Computed values

Ga₃NiPt₂Y₃ in P6̄2m, No. 189 was studied in PET-OMat-S (machine-learned potential), where its unit-cell volume equals 173.6 Å³, its number of formula units Z equals 1 and its volume per atom equals 19.29 Å³.

NbRh2Zn in Fm-3m was studied in PBEsol, where its conventional cell volume (16 atoms) equals 230.5 Å³.

AlN₃Sc₂ in Immm, No. 71 was studied in LDA, where its unit-cell volume (Z = 2) equals 121.0 Å³ and its volume per atom equals 10.08 Å³.

B₄LaMn₄ in P4₂/n, No. 86 was studied in PBE, where its unit cell volume equals 202.1 Å³, its number of formula units Z equals 2 and its volume per atom equals 11.23 Å³.

Within vdW-DF3-opt2, Au₂In₂La in I4/mmm, No. 139 is found to have a volume of the conventional unit cell (10 atoms) of 238.6 Å³.

HgNaSc₂Te₄ in P4/mmm, No. 123 was studied in r2SCAN, where its unit-cell volume equals 220.3 Å³, its number of atoms in the cell equals 8 and its volume per atom equals 27.53 Å³.

Within PBEsol, Y2SbSe in R-3m is found to have a conventional cell volume (hexagonal axes, Z = 3) of 309.6 Å³.

Y3Rh2Zn3 in P-62m was studied in PBEsol, where its unit-cell volume (8 atoms) equals 157.6 Å³.

Within r2SCAN+D3, S₃Sc₂SeZn in R3̄m, No. 166 is found to have a volume of the conventional unit cell (hexagonal axes, 42 atoms) of 882.8 Å³.

Within PET-MAD-S 1.6 (machine-learned potential), Ge₇SiZr₄ in Cm, No. 8 is found to have a unit cell volume (24 atoms) of 435.8 Å³.

Within MACE-MPA-0 (machine-learned potential), AlMg₁₄Sb in P6̄m2, No. 187 is found to have a volume of the conventional unit cell (16 atoms) of 359.4 Å³.

Cu₁₅LiMo₈O₃₂ in C2, No. 5 was studied in r2SCANh, where its unit-cell volume equals 1645 Å³ and its number of atoms in the cell equals 112.

paramontroseite VO2 in Pnma was studied in HSE06, where its unit cell volume (12 atoms) equals 128.0 Å³.

Within PBEsol, Pb7Se3Te4 in R-3m is found to have a volume of the unit cell (hexagonal axes) of 1309 Å³ and a number of formula units Z of 3.

Sm2Rh2Pb in P4/mbm was studied in r2SCAN, where its volume of the unit cell equals 222.5 Å³ and its number of formula units Z equals 2.

KBrF6 in R-3m was studied in r2SCAN+rVV10, where its volume of the unit cell (hexagonal axes) equals 347.8 Å³ and its number of atoms in the cell equals 24.